First-principles data

α-quartz SiO<sub>2</sub>
functional: non-SCC DFTB (tight binding)
unit cell volume (9 atoms): 110.6 Å³

TiSi<sub>2</sub>O<sub>6</sub> [C222, No. 21]
functional: LDA
volume of the conventional unit cell (Z = 2): 275.3 Å³

LaAl3SiC4 [Cm]
functional: HSEsol
volume of the conventional unit cell (Z = 2): 218.7 Å³

Rb<sub>3</sub>Sr<sub>2</sub>Gd<sub>3</sub>O<sub>8</sub> [R-3m, No. 166]
functional: PBE
cell volume V (hexagonal axes): 853.9 Å³
number of formula units Z: 3

NbW<sub>2</sub>Si<sub>6</sub> [C222, No. 21]
functional: r2SCAN
volume of the conventional unit cell (18 atoms): 246.6 Å³

Pd2In3 [P-3m1]
functional: PBE
unit cell volume (Z = 1): 103.6 Å³

TlV<sub>8</sub>Se<sub>14</sub>S<sub>2</sub> [Pm, No. 6]
functional: r2SCAN
volume of the unit cell (25 atoms): 647.0 Å³
volume per atom: 25.88 Å³

Ti2VAu [P42/mmc]
functional: LDA
volume of the conventional unit cell (8 atoms): 118.3 Å³

Rb<sub>2</sub>K<sub>2</sub>Se<sub>3</sub>S<sub>3</sub> [Cm, No. 8]
functional: PBE
unit cell volume (20 atoms): 645.6 Å³

NbRh<sub>2</sub>Al [P4/mmm, No. 123]
functional: r2SCAN+rVV10+SOC
unit cell volume: 57.31 Å³
number of atoms in the cell: 4
volume per atom: 14.33 Å³

TaBeB2 [Cmcm]
functional: r2SCAN
cell volume V (16 atoms): 140.3 Å³

Sr<sub>3</sub>GaN<sub>3</sub> [P6<sub>3</sub>/m, No. 176]
functional: r2SCAN
cell volume V (14 atoms): 268.4 Å³
volume per atom: 19.17 Å³

CoTi<sub>2</sub> [Fm-3m, No. 225]
functional: PBEsol
volume of the conventional unit cell (12 atoms): 186.8 Å³

BePb<sub>2</sub>S<sub>2</sub>Se [P3m1, No. 156]
functional: r2SCAN
unit cell volume: 162.9 Å³
number of formula units Z: 1

LiBrF<sub>2</sub> [R-3m, No. 166]
functional: r2SCAN-L
unit-cell volume (hexagonal axes, 12 atoms): 179.4 Å³

Rb(O<sub>2</sub>)<sub>3</sub> [C2/c, No. 15]
functional: r2SCAN
cell volume V: 428.1 Å³
number of atoms in the cell: 28